Calculated properties

Compound & Space group & Case & Theory & κ$_{ph}$ ∥ c (300 K, BTE, r2SCAN) [W/(m·K)] \\
\hline
AlBeF$_5$ & C2/c & temperature: 300 & r2SCAN meta-GGA & 10.61 \\